DFT results

We ran r²SCAN on CoEr₂Si₂ (C2/m, monoclinic) and found that its formation energy is -0.8 eV per atom.
We ran r²SCAN on Tl₃AsO₄ (P6₃, hexagonal) and found that its bulk/shear modulus ratio is 1.23, its P-wave velocity VP is 1.77 km/s, its transverse elastic wave velocity vt is 1.10 km/s, its average elastic wave velocity vm is 1.21 km/s, its characteristic Debye temperature Θ is 130 K and its κL,min is 0.29 W/(m·K).
When holes in WO3 (Pbcn) is calculated with HSE06 + SOC, the S (600 K, doping 1e+18 cm⁻³) is 833 μV K⁻¹, the S (600 K, doping 1e+19 cm⁻³) is 635 μV K⁻¹, the S (600 K, doping 1e+20 cm⁻³) is 437 μV K⁻¹ and the S (600 K, doping 1e+21 cm⁻³) is 242 μV K⁻¹.
When a tin dopant on an aluminum site (site 3 of 5) in Al₇Ba₂Ge (P4̄m2, tetragonal) (sublattice concentration 1/28) is calculated with HISS, the density of states within about 0.4 eV of the Fermi energy is 0.209 states/eV per atom.
When Sn₃CuTi₁₂ (Pmmm, orthorhombic) is calculated with r²SCAN, the number of electrons in occupied 3d states per Ti atom is 3.0, the occupied Ti 3d band centre relative to EF is -1.25 eV, the number of electrons in occupied 3d states per Cu atom is 9.6, the occupied Cu 3d band centre relative to EF is -3.33 eV, the number of electrons in occupied 5s states per Sn atom is 1.3 and the occupied Sn 5s band centre relative to EF is -8.38 eV.
We ran r²SCAN on ordered Sc₀.₅Al₀.₅N (I4₁/amd, tetragonal) ((110) in-plane biaxial strain of -3%) and found that its lowest zone-center optical phonon frequency (negative if imaginary) is 72.41 cm-1.
When Ga4Sb3As (I-42m) is calculated with r2SCAN+rVV10, the root-mean-square displacement of Ga along one axis at 0 K is 0.045 Å, the root-mean-square displacement of Sb along one axis at 0 K is 0.038 Å and the root-mean-square displacement of As along one axis at 0 K is 0.041 Å.
When YSc4Se6 (Cmcm) is calculated with HSE06, the calculated band gap is 0.0 eV.